Computed values

r²SCAN+rVV10 run on monoclinic Pu2CaBr6 (No. 12) finished: enthalpy of formation = -1.97 eV/atom
DFT (LDA) run on triclinic PdNiPt2S8 (No. 2) finished: near-Fermi-level density of states (DOS, window half-width ≈ 0.4 eV) = 0.303 states/eV per atom
r²SCAN with HSE06 band edges run on monoclinic Ca4SiN4 (No. 14), calcium vacancy (V_Ca), 4e (0.35, 0.65, 0.23), under optimal growth conditions for forming this defect finished: defect formation energy E^f for a mid-gap Fermi level = 3.28 eV
DFT-PBEsol run on alpha-V2Zn2O7, +0.75% shear deformation between [010] and [100] finished: lowest zone-centre optic mode frequency (negative when imaginary) = 72.51 1/cm, average ε_∞ = 4.478, directionally averaged long-wavelength refractive index = 2.116